Simulation summary

AgCuCdSiSe4 (Pc) by r2SCAN meta-GGA → net moment 0.00 μB/formula unit
Li3N (P-3c1) by r2SCAN meta-GGA → net magnetic moment 0.00 μB/formula unit
Ti3Cu4Al2 (P-3m1) by HSE06 hybrid DFT (remark: other calculations of this phase find no net moment) → magnetic moment 1.90 μB/formula unit
trigonal CuGeF6 (P-31c) by TASK (remark: another spin order may be lower) → total spin moment per formula unit 1.00 μB
trigonal CaYSi2Te6 (P312) by r²SCAN+rVV10 → magnetic moment per formula unit 0.00 μB
trigonal Ca2MnI6 (P-31m) by HLE17 (remark: another spin order may be lower) → magnetic moment 5.00 μB/formula unit
cubic Cs2YCuBr6 (Fm-3m) by r2SCAN meta-GGA → net magnetic moment per formula unit 0.00 μB
CdLa2MnO6 (R-3) by HSE06 hybrid DFT (remark: another spin order may be lower) → net magnetic moment per formula unit 3.0 μB
hexagonal Sc4SnS3 (P-6m2) by DFT (PBE) → magnetic moment 0.00 μB/formula unit
melilite-type Ba2FeGe2O7 by r2SCAN meta-GGA → net moment 0.00 μB/formula unit
tetragonal Fe3Zn4 (I4/mmm) by r2SCAN meta-GGA → net moment per formula unit 8.08 μB
monoclinic Ag2Be2SnS5 (P2/m) by r²SCAN+rVV10 → net magnetic moment 0.00 μB per formula unit